[r2SCAN] BaTaF7 (P21/c, No. 14): Ta NQCC (absolute value) = 374 MHz, position of the highest-frequency peak in the tantalum NQR spectrum = 79.0 MHz
[r²SCAN+U] CaMg14VO16 (Pmmm): V NQCC (absolute value) = 5.08 MHz, position of the highest-frequency peak in the vanadium NQR spectrum = 1.08 MHz
[r²SCAN+rVV10] KCaYBr6 (P-31c, No. 163): Ca NQCC (absolute value) = 0.199 MHz, position of the highest-frequency peak in the calcium NQR spectrum = 0.043 MHz, Y-site V_zz = -0.165 ×10²¹ V/m², Y-site field-gradient asymmetry parameter = 0.00, Br-site V_zz = -8.01 ×10²¹ V/m², Br-site field-gradient asymmetry parameter = 0.73
[r2SCAN] Ca2MgAu9Zn2 (C222, No. 21): Mg NQCC (absolute value) = 2.47 MHz, position of the highest-frequency peak in the magnesium NQR spectrum = 0.741 MHz
[r2SCAN] ordered V3Ga0.5Al0.5 (Amm2, No. 38): Al NQCC (absolute value) = 1.32 MHz, position of the highest-frequency peak in the aluminum NQR spectrum = 0.378 MHz
[r2SCAN] GdCr2Si2 (I4/mmm, No. 139): Cr NQCC (absolute value) = 7.22 MHz, position of the highest-frequency peak in the chromium NQR spectrum = 3.61 MHz, Si-site V_zz = 2.10 ×10²¹ V/m², Si-site field-gradient asymmetry parameter = 0.29
[r²SCAN+rVV10] Cs2Rh3S4 (Fmmm): S NQCC (absolute value) = 7.85 MHz, position of the highest-frequency peak in the sulfur NQR spectrum = 3.93 MHz
[r2SCAN] Na2Cr2HfS6 (C2/m, No. 12): Cr NQCC (absolute value) = 2.90 MHz, position of the highest-frequency peak in the chromium NQR spectrum = 1.50 MHz, Hf-site V_zz = 3.99 ×10²¹ V/m², Hf-site field-gradient asymmetry parameter = 0.91, Hf NQCC (absolute value) = 325 MHz, position of the highest-frequency peak in the hafnium NQR spectrum = 63.5 MHz